DFT results

chalcopyrite MgGeSb2 / r²SCAN / crystallographic density D_x: 4.50 g/cm3 / formation energy with respect to competing phases: 74 meV per atom / E_coh: 2.80 eV atom⁻¹
triclinic K2Fe(SeO4)2·2H2O [P-1, no. 2] / r2SCAN+U / crystallographic density D_x: 3.15 g/cm3